DFT results

Task: estimate the r²SCAN+U result for Fe2NiO24P6Ti3 in P1, No. 1.
Answer: volumetric mass density 3.36 g/cm3